r2SCAN+rVV10 with HSE06 band edges run on AgBi2Se3Cl in P21/m, Cl on Se's site, site 2e at 0.2 0.25 0.66, in the growth that favours it most finished: defect formation energy at mid-gap = 0.06 eV